{"formula": "KIrBi intermetallic", "sg": "P2₁3, cubic", "xc": "r2SCAN", "mass density [g/cm³]": 7.69, "cohesive energy [eV atom⁻¹]": 3.28, "D(EF) [per eV per atom]": 0.59}
{"formula": "YbIrH7", "sg": "P-4", "xc": "r²SCAN+D4", "mass density [g/cm³]": 6.78}
{"formula": "Li15(N3)Te7", "sg": "Cm", "xc": "HSE06 with spin-orbit coupling", "HSE06 Rashba coefficient αR at the CBM [eV Å]": 0.01, "ΔE_valley (VBM, HSE06) [meV]": 0.000, "offset of the smallest direct gap above the band gap from the HSE06 hybrid functional with spin-orbit interaction [eV]": 0.00}
{"formula": "NbCoCuAl intermetallic", "sg": "P4mm, tetragonal", "xc": "PBE", "volume [Å3/atom]": 13.5}
{"formula": "ordered Mg₀.₅Zn₀.₅O", "sg": "I4̄2d, tetragonal", "xc": "AM05", "remark": "doubtful: it includes the strain energy of another functional's geometry", "enthalpy of formation [eV atom⁻¹]": -2.02}
{"formula": "LuAlF6", "sg": "Fm-3m", "xc": "HSE06", "calculated VBM–CBM gap [eV]": 9.48}
{"formula": "Ge1 Te4 Zr1", "sg": "Cmc2₁, orthorhombic", "xc": "PBE", "mass density [g/cm³]": 5.80, "energy relative to competing phases [meV atom⁻¹]": -22, "cohesive energy [eV atom⁻¹]": 3.79}
{"formula": "ordered Ge₀.₅Si₀.₅C", "sg": "P4̄m2, tetragonal", "case": "+1% biaxial strain in the (100) plane", "xc": "PBEsol on HSE06 bands with spin–orbit coupling", "remark": "doubtful", "orientation-averaged electron mobility at room temperature [cm²/(V s)]": 1219, "average electron mobility in the strained plane at room temperature [cm²/(V s)]": 1362, "electron mobility μe normal to the strain plane at room temperature [cm²/(V s)]": 934.4, "directionally averaged hole mobility at room temperature [cm²/(V s)]": 493.7, "hole mobility at room temperature averaged over directions in the strained plane [cm²/(V s)]": 233.6, "hole drift mobility perpendicular to the plane of strain (T = 300 K) [cm²/(V s)]": 1014}
{"formula": "half-Heusler LuNiSb", "sg": "F4̄3m, cubic", "xc": "PBE", "mass density [g/cm³]": 9.56, "energy relative to competing phases [meV atom⁻¹]": -168, "cohesive energy [eV atom⁻¹]": 4.73}
{"formula": "yttrium carbide (YC₆)", "sg": "Pm3̄m, cubic", "xc": "r2SCAN", "remark": "doubtful", "mass density [g/cm³]": 3.999, "C-site bond length averaged over the 5 nearest neighbours [Å]": 1.820}
{"formula": "K6Ni5Mn6O21(O2)", "sg": "P1", "xc": "r²SCAN+U", "mass density [g/cm³]": 4.01}
{"formula": "ordered In₀.₂₅Al₀.₇₅As", "sg": "P4̄3m, cubic", "xc": "HSE06", "calculated VBM–CBM gap [eV]": 2.19}
{"formula": "Lu₂MnPt₂ intermetallic", "sg": "Immm, orthorhombic", "xc": "r2SCAN", "mass density [g/cm³]": 13.26, "energy relative to competing phases [meV atom⁻¹]": 41, "cohesive energy [eV atom⁻¹]": 5.71, "D(EF) [per eV per atom]": 0.51}
{"formula": "Hg1 O4 S1", "sg": "Pmn2₁, orthorhombic", "xc": "r²SCAN+rVV10", "mass density [g/cm³]": 6.53, "energy relative to competing phases [meV atom⁻¹]": -81, "cohesive energy [eV atom⁻¹]": 3.73, "measured": "density 6.47 g/cm³ (orthorhombic, 298 K)"}
{"formula": "titanium palladium silicide (TiPdSi)", "sg": "F4̄3m, cubic", "case": "on the lattice of HfPdSi", "xc": "HSE03", "calculated direct band gap [eV]": 1.743}
{"formula": "half-Heusler TiCoSb", "sg": "F-43m", "xc": "r2SCAN", "enthalpy of formation [eV atom⁻¹]": -0.66}